We ran r2SCAN+rVV10 on InMo₃Te₃ (space group No. 176) and found that its heat capacity Cv at 50 K is 71.4 J/(mol K), its heat capacity Cv at 100 K is 122.5 J/(mol K), its heat capacity Cv at 200 K is 157.5 J/(mol K), its heat capacity Cv at 298 K is 165.9 J/(mol K), its heat capacity Cv at 600 K is 172.2 J/(mol K) and its heat capacity Cv at 1000 K is 173.6 J/(mol K).